Computed values

formula  space group  system  method  remark  result
ErNaS2  R-3m, No. 166  N_S, at the allowed chemical potentials that minimize its formation energy  r2SCAN with HSE06 band edges  -  formation energy with Fermi level at valence band top (charge +2) 0.94 eV; formation energy with Fermi level at valence band top (charge 0) 2.21 eV; formation energy with Fermi level at valence band top (charge -1) 3.07 eV
GaInIr2Fe2Ti2  P-4m2, No. 115  -  r2SCAN+SOC  -  magnetic anisotropy constant -3.05 MJ/m³; magnetic anisotropy energy -1.1 meV per magnetic atom
SrAg2In2  I4/mmm  -  r²SCAN  -  permittivity at 633 nm (ε1) -8.8; permittivity at 633 nm (ε2) 16
Na2Zn2O3  P43212  -  r²SCAN  -  electron mass (in the ab plane) 0.31 m_e; electron mass (along c) 0.30 m_e
Sn3ZnY4  Pmm2, No. 25  -  r²SCAN  -  mean Bader basin volume (Y) 18.4 Å³; mean Bader basin volume (Zn) 29.5 Å³; mean Bader basin volume (Sn) 37.1 Å³
AgSn2(PO4)3  R-3c  holes  HSE06+SOC  The holes are so heavy that they may hop rather than move in bands, which the calculation assumes  Seebeck coefficient at 600 K (doping 1e+18 per cm³) 762 μV/K; Seebeck coefficient at 600 K (doping 1e+19 per cm³) 564 μV/K; Seebeck coefficient at 600 K (doping 1e+20 per cm³) 366 μV/K; Seebeck coefficient at 600 K (doping 1e+21 per cm³) 169 μV/K
PdRb2I2Cl4  I4/mmm, No. 139  -  r2SCAN+rVV10  -  mean Bader basin volume (Rb) 29.5 Å³; mean Bader basin volume (Pd) 15.1 Å³; mean Bader basin volume (I) 39.7 Å³; mean Bader basin volume (Cl) 30.2 Å³
Ca2ScNpN4  P2/m  -  r²SCAN  -  field gradient Vzz (Sc) -4.51 ×10²¹ V/m²; field gradient's asymmetry (Sc) 0.33; quadrupole coupling size (Sc) 24.0 MHz; highest NQR line (Sc) 5.09 MHz